Computed values

DFT-r2SCAN gives rock-salt TiN (space group Fm-3m) a volume of the unit cell (8 atoms) of 75.82 Å³ and a volume per atom of 9.477 Å³. DFT-PBEsol gives Ca3IrC4 (space group C2/m, #12) a cell volume (Z = 2) of 250.7 Å³. MACE-MPA-0 (machine-learned potential) gives cadmium sulfide (space group P4_2/mnm, #136) a volume of the unit cell of 221.5 Å³ and a number of formula units Z of 4. DFT (LDA) predicts that Al2SiSe (space group I-42d, #122) has a unit cell volume of 366.3 Å³, a number of atoms in the cell of 16 and a volume per atom of 22.89 Å³. DFT-PBE predicts that FeRh4SnGe2 (space group Pbam, #55) has a unit cell volume of 242.6 Å³ and a number of formula units Z of 2. MACE-MPA-0 (machine-learned potential) gives SrZr3O6 (space group R32, #155) a unit-cell volume (hexagonal axes) of 407.3 Å³ and a number of formula units Z of 3. DFT-r2SCAN predicts that Zr2TlN (space group R-3m) has a unit cell volume (hexagonal axes) of 213.7 Å³ and a number of atoms in the cell of 12. PET-MAD-S 1.6+D3(BJ) (machine-learned potential) predicts that ordered Sb2Se0.5Te2.5 (space group Cm, #8) has a unit cell volume (20 atoms) of 657.8 Å³.